Calculated properties

monoclinic Sr2RuAgZn6 [C2/m, no. 12] / HSE12s / volume of the conventional unit cell (Z = 2): 459.3 Å³
orthorhombic Ag2PbGeS4 [Pmn2_1, no. 31] / r2SCAN / volume of the conventional unit cell (Z = 2): 387.2 Å³ / volume per atom: 24.20 Å³
tetragonal CoNi2Si3 [P4/mmm, no. 123] / PBEsol / volume of the conventional unit cell: 64.57 Å³ / number of atoms in the cell: 6
BiSbO4 [P-4m2] / LDA / volume of the conventional unit cell: 74.09 Å³ / number of atoms in the cell: 6
orthorhombic ordered InP0.6Sb0.4 [Imm2, no. 44] / r2SCAN / volume of the conventional unit cell: 583.8 Å³ / number of atoms in the cell: 20
tetragonal GeSc2Te4 [I-4, no. 82] / PBEsol / volume of the conventional unit cell (Z = 2): 488.7 Å³
hexagonal Al3P2As [P6_3mc, no. 186] / PET-MAD-S 1.6+D3(BJ) (machine-learned potential) / volume of the conventional unit cell (12 atoms): 252.5 Å³
SnO [P63cm] / optB86b-vdW / volume of the conventional unit cell (12 atoms): 239.8 Å³
Li2NpSnSe4 [P2/m] / r2SCAN / volume of the conventional unit cell: 193.4 Å³ / number of formula units Z: 1 / volume per atom: 24.18 Å³
trigonal ordered ZrGe0.5Si0.5O4 [P3, no. 143] / SevenNet-l3i5 (machine-learned potential) / volume of the conventional unit cell (12 atoms): 297.2 Å³
rhombohedral MgZrO3 [R3c, no. 161] / HSE06 / volume of the conventional unit cell (hexagonal axes): 343.5 Å³ / number of atoms in the cell: 30
trigonal RbCu3SSe [P3m1, no. 156] / MACE-MPA-0 (machine-learned potential) / volume of the conventional unit cell (Z = 1): 160.2 Å³
ScCu4Al8 [I4/mmm] / PET-MAD-S 1.6 (machine-learned potential) / volume of the conventional unit cell (26 atoms): 377.5 Å³
tetragonal SrZrO2Se [P4mm, no. 99] / PBEsol / volume of the conventional unit cell: 95.63 Å³ / number of formula units Z: 1 / volume per atom: 19.13 Å³
tetragonal Ca3W2As6 [I4/mmm, no. 139] / rev-vdW-DF2 / volume of the conventional unit cell (Z = 2): 546.4 Å³
rhombohedral BiSbTe3 [R3m, no. 160] / LDA / volume of the conventional unit cell (hexagonal axes): 478.4 Å³ / number of atoms in the cell: 15
Nb2CoAl3 [R-3m] / r2SCAN / volume of the conventional unit cell (hexagonal axes): 267.1 Å³ / number of formula units Z: 3
α-quartz SiO2 [P3121] / BKS (force field) / volume of the conventional unit cell (9 atoms): 114.5 Å³ / volume per atom: 12.72 Å³
tetragonal WCrSi2 [P4mm, no. 99] / r2SCAN / volume of the conventional unit cell: 51.20 Å³ / number of formula units Z: 1
orthorhombic LuZrGa4 [Imm2, no. 44] / r2SCAN / volume of the conventional unit cell: 217.2 Å³ / number of formula units Z: 2
cubic Ag2O [Fm-3m, no. 225] / MACE-MPA-0 (machine-learned potential) / volume of the conventional unit cell: 191.0 Å³ / number of atoms in the cell: 12
MgCdTe2 [R3m] / PBEsol / volume of the conventional unit cell (hexagonal axes): 405.6 Å³ / number of atoms in the cell: 12 / volume per atom: 33.80 Å³
Li2Co3TeO8 [C2/m] / r2SCAN+U / volume of the conventional unit cell: 287.0 Å³ / number of atoms in the cell: 28
RhPb [P6/mmm] / vdW-DF3-opt2 / volume of the conventional unit cell (6 atoms): 126.5 Å³ / volume per atom: 21.09 Å³